First-principles data

Within AMSET without the carriers' screening of phonons (r2SCAN's bands fitted to HSE06's, with spin-orbit coupling), chalcopyrite AgInS2 (I-42d) is found to have a ratio of POP to total scattering rate for holes in the pristine crystal at T = 600 K of 89 %, a p-type power factor anisotropy at 600 K (AMSET, best-axis peak over worst-axis value at the same doping) of 1.1, a (S²σ)_max for hole doping along the highest-PF axis (AMSET, T = 600 K) of 11.4 μW/(cm K²), a σ (p = 10¹⁹ cm⁻³, 600 K, AMSET) of 12 S/cm and a hole mobility at p = 10¹⁹ cm⁻³ and 600 K (AMSET) of 7 cm² V⁻¹ s⁻¹. Within AMSET without the carriers' screening of phonons (r2SCAN's bands fitted to HSE06's, with spin-orbit coupling), ordered KTe0.5Se1.5 (#14) is found to have a ratio of POP to total scattering rate for holes in the pristine crystal at T = 600 K of 96 %, a p-type power factor anisotropy at 600 K (AMSET, best-axis peak over worst-axis value at the same doping) of 1.5, a (S²σ)_max for hole doping along the highest-PF axis (AMSET, T = 600 K) of 0.2 μW/(cm K²), a σ (p = 10¹⁹ cm⁻³, 600 K, AMSET) of 0.00 S/cm and a hole mobility at p = 10¹⁹ cm⁻³ and 600 K (AMSET) of 0.0 cm² V⁻¹ s⁻¹.